- NaSm3GeS7 (P63): r2SCAN conduction-band effective mass 0.95 m_e
- C₁₂H₁₆MoO₇P (P1̄, no. 2): r²SCAN+rVV10 conduction-band effective mass 40.00 m_e
- sodium silver indium fluoride Na₂AgInF₆ (R3, no. 146): r2SCAN conduction-band effective mass 0.55 m_e
- barium titanium oxide BaTi₄O₆ (Pmm2, no. 25): r²SCAN+U conduction-band effective mass 1.40 m_e
- Sr5S4Se (C2/m): r2SCAN (remark: doubtful) conduction-band effective mass 0.41 m_e
- Ga2AlBN4 (R3m): r2SCAN conduction-band effective mass 0.27 m_e
- barium zinc manganese selenide BaZnMnSe₃ (Cmcm, no. 63): r²SCAN+rVV10 conduction-band effective mass 0.57 m_e
- strontium bismuth iron oxide Sr₂BiFeO₅ (Cmc2₁, no. 36): r²SCAN+U conduction-band effective mass 27.00 m_e